{"compound": "bismuth(0001) on top of magnesium oxide (001) (rock salt structure)", "method": "r2SCAN+rVV10", "interfacial distance [Å]": 3.31}
{"compound": "iron(110) on top of BaO-terminated barium zirconate (001) (cubic perovskite structure)", "method": "r2SCAN+rVV10", "interfacial distance [Å]": 2.50}